First-principles data

We ran DFT-r2SCAN on Ce2NBr (space group P63/mmc) and found that its cell volume is 176.9 Å³, its number of formula units Z is 2 and its volume per atom is 22.11 Å³. We ran DFT-PBEsol on Ba3Ga3Si2NbO14 (space group P321) and found that its cell volume (23 atoms) is 327.4 Å³. We ran SevenNet-l3i5 (machine-learned potential) on Ti2ZrNbO8 (space group C222) and found that its unit cell volume is 313.5 Å³ and its number of atoms in the cell is 24. When Ti2ZnSn (space group Pmmm) is calculated with PET-OMat-S (machine-learned potential), the conventional cell volume (Z = 1) is 69.91 Å³. When Ga3PAs2 (space group I-4m2) is calculated with PET-OMat-S (machine-learned potential), the cell volume V is 273.6 Å³ and the number of atoms in the cell is 12. We ran DFT-r2SCAN on GaAlB2N4 (space group Pm) and found that its unit cell volume is 67.40 Å³, its number of atoms in the cell is 8 and its volume per atom is 8.425 Å³. We ran DFT-PBEsol on TaVMoC2 (space group R3m) and found that its unit-cell volume (hexagonal axes) is 168.6 Å³, its number of atoms in the cell is 15 and its volume per atom is 11.24 Å³. When AlB3N4 (space group Imm2) is calculated with rev-vdW-DF2, the cell volume is 165.4 Å³ and the number of formula units Z is 2. We ran DFT-r2SCAN on Be2Cd2ZnHgS6 (space group Cm) and found that its cell volume V (24 atoms) is 494.6 Å³. When Nb3Mo3Re2 (space group R32) is calculated with DFT-r2SCAN, the conventional cell volume (hexagonal axes, 24 atoms) is 393.6 Å³. We ran DFT (LDA) on boron nitride (space group P-6m2) and found that its conventional cell volume is 34.27 Å³, its number of atoms in the cell is 4 and its volume per atom is 8.567 Å³. When CdHgSeTe (space group P3m1) is calculated with Stillinger-Weber (force field), the unit cell volume (4 atoms) is 123.6 Å³. We ran DFT-r2SCAN on Mn22AgB6 (space group Fm-3m) and found that its volume of the unit cell is 1318 Å³, its number of formula units Z is 4 and its volume per atom is 11.36 Å³. When Na4MgAu (space group I422) is calculated with PET-OMAD-S (machine-learned potential), the cell volume is 331.3 Å³ and the number of formula units Z is 2. We ran DFT-r2SCAN on Ce7Rh3 (space group P63mc) and found that its conventional cell volume (20 atoms) is 538.8 Å³. We ran DFT-r2SCAN on TiNbSn2 (space group Pm) and found that its volume of the unit cell (44 atoms) is 892.8 Å³.